Formula, Symmetry, Method, Remark, Result
C13H6HgN4OS2, C2/c, r2SCAN+rVV10, -, unit-cell volume (108 atoms) 1344 Å³; volume per atom 12.44 Å³
W3Te2Se4, P3m1, r2SCAN+rVV10, -, unit-cell volume (Z = 1) 201.6 Å³
In2Si5, R-3m, r2SCAN, -, unit-cell volume (hexagonal axes) 409.9 Å³; number of formula units Z 3
RuLu, Pm-3m, r2SCAN, -, unit-cell volume 36.34 Å³; number of formula units Z 1
La3Si2, P4/mbm, r2SCAN, -, unit-cell volume (Z = 2) 282.8 Å³
ordered In0.5Ga0.25Al0.25N, P3m1, TM, -, unit-cell volume (8 atoms) 105.7 Å³
D1a Ni4Mo, -, PBE, -, unit-cell volume (Z = 2) 116.9 Å³
La4Cu8Ge2Sb5P, I-42m, PBEsol, -, unit-cell volume 785.0 Å³; number of atoms in the cell 40; volume per atom 19.62 Å³
TiO2, P3_221, PBE, -, unit-cell volume 180.2 Å³; number of formula units Z 3; volume per atom 20.02 Å³
ordered BaIn0.5Ga0.5O2F, I4/mmm, PBE, -, unit-cell volume (20 atoms) 295.3 Å³
rhodochrosite (MnCO3), R-3c, PBEsol, not the ground state, "unit-cell volume (hexagonal axes, 30 atoms) 302.8 Å³; volume per atom 10.09 Å³"
KAgO2, C2/m, PBEsol, -, unit-cell volume 129.4 Å³; number of formula units Z 2
MgNi2F6, P-31m, r2SCAN, -, unit-cell volume (9 atoms) 96.93 Å³
Au6CTe, P-6m2, PBE, -, unit-cell volume (Z = 1) 160.4 Å³; volume per atom 20.05 Å³
ordered Sn0.25Ge0.125Si0.625, P3m1, PBEsol, -, unit-cell volume 189.2 Å³; number of atoms in the cell 8
AlNi2, Fd-3m, HSE06, -, unit-cell volume 283.8 Å³; number of formula units Z 8
MgNa2Ge, Cmcm, PBE, -, unit-cell volume (16 atoms) 428.2 Å³
LuFe6GaGe5, P-6m2, PBE, -, unit-cell volume (13 atoms) 179.7 Å³
ReW2O9, P4/mmm, PBEsol, -, unit-cell volume 163.9 Å³; number of formula units Z 1; volume per atom 13.66 Å³
PtCu4, C2/m, SevenNet-l3i5 (machine-learned potential), -, unit-cell volume (10 atoms) 125.7 Å³
tetragonal PbTiO3, P4mm, PET-MAD-S 1.6 (machine-learned potential), -, unit-cell volume (5 atoms) 65.26 Å³
Sn2LiKTe3, P4/nmm, r2SCANh, -, unit-cell volume 459.6 Å³; number of atoms in the cell 14
alpha-InI3O9, -, PET-OMat-S (machine-learned potential), -, unit-cell volume 442.5 Å³; number of formula units Z 2; volume per atom 17.02 Å³
AlSb, F-43m, PW91, -, unit-cell volume 241.9 Å³; number of formula units Z 4